Simulation summary

Ti-Ta-Cu compound Ti<sub>3</sub>TaCu<sub>2</sub> [P4/mmm] | r2SCAN meta-GGA (remark: doubtful: this method may have relaxed the cell to another structure than the given one) | cell volume V 92.60 Å³ | number of atoms in the cell 6
wurtzite BP | r2SCAN+rVV10 | conventional cell volume 46.52 Å³ | number of atoms in the cell 4
IrBiS (iridium bismuth sulfide) [P2<sub>1</sub>3] | r2SCAN+D3(BJ)+SOC | unit cell volume (Z = 4) 233.3 Å³
H<sub>8</sub>PNF<sub>2</sub> [F-43m] | DFT (PBEsol) | cell volume 357.3 Å³ | number of formula units Z 4
SC16 AlAs | MACE-MPA-0 (machine-learned potential) | volume of the conventional unit cell 349.1 Å³ | number of formula units Z 8
CaZn2 [Fd-3m] | r2SCAN meta-GGA | unit cell volume 470.6 Å³ | number of atoms in the cell 24
ScNi2Si2 [I4/mmm] | CHGNet 0.3.0 (machine-learned potential) | conventional cell volume 138.8 Å³ | number of formula units Z 2
CaCu5-type ThIr<sub>5</sub> | r2SCAN meta-GGA | unit cell volume 105.7 Å³ | number of formula units Z 1
CdNiP2O7 [C2] | r2SCAN+U | cell volume (22 atoms) 249.0 Å³
In<sub>2</sub>GaAl<sub>2</sub>P<sub>5</sub> (indium gallium aluminum phosphide) [R3m] | r2SCAN+D3(BJ)-ATM | unit cell volume (hexagonal axes) 667.8 Å³ | number of formula units Z 3
Li-Ni-Sn compound LiNiSn [Cmcm] | r2SCAN meta-GGA | conventional cell volume (Z = 4) 193.4 Å³
ScRu<sub>3</sub>Pd<sub>3</sub>P<sub>4</sub> (scandium ruthenium palladium phosphide) [P-6] | r2SCAN meta-GGA | volume of the unit cell 157.5 Å³ | number of formula units Z 1 | volume per atom 14.32 Å³